| compound | symmetry | method | remark | result |
|---|---|---|---|---|
| N₄Sc₃U | I4/mmm | r²SCAN | - | total spin moment per formula unit 0.00 μB |
| AlCr₂Fe | F4̄3m | mBEEF | doubtful | total magnetic moment 1.0 μB per formula unit |
| C₂FeLu | P4/nmm | mBEEF | another spin order may be lower | magnetic moment 1.73 μB/formula unit |
| CoO₃Sb | R3 | PBE | - | magnetic moment per formula unit 0.00 μB |
| LiPdSn₄ | I4/mcm | r2SCAN+rVV10 | - | magnetic moment 0.00 μB/formula unit |
| TlCa2Mo2ReO12 | C2/c | r²SCAN | - | net moment per formula unit 0.00 μB |
| MnPd6Bi | P4/mmm | r²SCAN | - | magnetic moment 5.01 μB/formula unit |
| AlNb₃O₈ | P4̄m2 | r²SCAN | the magnetic order is undecided | net magnetic moment 1.46 μB/formula unit |
| Ga₄Ir₅Ti | P4/mmm | r²SCAN | - | total magnetic moment 0.00 μB/formula unit |
| wolframite-type FeO₄V | - | r2SCAN+U | - | magnetic moment 0.00 μB per formula unit |
| 2H-TaTe₂ | P6₃/mmc | r2SCAN+rVV10 | the magnetic order is undecided | magnetic moment 0.00 μB/formula unit |
| CrN₅Ti₂Zr₂ | I4mm | MS-B86bl | not the ground state | total spin moment 2.47 μB/formula unit |
| L12 Fe₃Ni | - | LDA | - | magnetic moment 8.55 μB/formula unit |
| orthorhombic Cu₂Se₄SiZn | - | HSE06 | - | total spin moment per formula unit 0.00 μB |
| KPt₆₃ | Fm3̄m | r²SCAN | the magnetic order is undecided | total magnetic moment per formula unit 15.18 μB |
| MgZn | Fd3̄m | r²SCAN | - | magnetic moment per formula unit 0.00 μB |
| AuCrS₂ | P2/c | PBEsol+SOC | not the ground state | net magnetic moment 2.99 μB per formula unit |
| Br₅Cs₂SeU | I4mm | r2SCAN+U | - | net magnetic moment 0.00 μB/formula unit |
| BiS₄Se₂Y₃ | P2₁/m | r2SCAN+D4 | - | magnetic moment 0.00 μB per formula unit |
| As₃Mn₇ | Cmcm | r2SCAN+rVV10 | - | magnetic moment 0.00 μB/formula unit |
| L21 InMnNi₂ | - | PBE | - | magnetic moment 4.24 μB/formula unit |
| AlBiMnSc₂ | P2₁ | r2SCAN+rVV10 | - | magnetic moment 0.00 μB/formula unit |
| Mo₂S₁₀Sn₂V | P3̄m1 | HSE06 | another spin order may be lower | net moment 1.38 μB/formula unit |
| STh₂ | R3̄m | r²SCAN | - | magnetic moment per formula unit 0.00 μB |